[DFT-PBEsol] AlSn4 in Ccce: unit-cell volume = 510.4 Å³, number of atoms in the cell = 20
[MACE-MPA-0 (machine-learned potential)] orthorhombic Ir3Co4Ru in Pmmm: conventional cell volume = 101.8 Å³, number of formula units Z = 1
[SevenNet-l3i5 (machine-learned potential)] orthorhombic TaKO3 in Cmmm: unit cell volume = 275.2 Å³, number of atoms in the cell = 20, volume per atom = 13.76 Å³
[DFT-r2SCAN] rhombohedral ScRbTe2 in R-3m: unit-cell volume (hexagonal axes, 12 atoms) = 412.8 Å³, volume per atom = 34.40 Å³
[HSEsol] SrCaPd2Cd4Si2 in C2: conventional cell volume = 424.2 Å³, number of formula units Z = 2, volume per atom = 21.21 Å³
[optB86b-vdW] hexagonal ZnCu6Ge in P-6m2: volume of the conventional unit cell = 98.72 Å³, number of atoms in the cell = 8
[BEEF-vdW] rhombohedral GaB3N3As in R3m: cell volume V (hexagonal axes, 24 atoms) = 225.8 Å³, volume per atom = 9.407 Å³
[DFT-PBEsol] tetragonal GaInAg2Te4 in I-4: cell volume V = 502.3 Å³, number of formula units Z = 2